DFT results

Formula; Symmetry; Functional; Calculated offset of the absorption onset above the band gap [eV]; E_onset (direct absorption, α = 10/μm) [eV]; Direct optical absorption coefficient α at λ = 589 nm [per μm]; Ideal PCE at 0.5 μm absorber thickness (direct transitions only) [%]
AlBr₃NS; P2₁/c, monoclinic; r2SCAN+rVV10 shifted to the HSE06 gap; 0.10; 2.83; 0.00; 7.6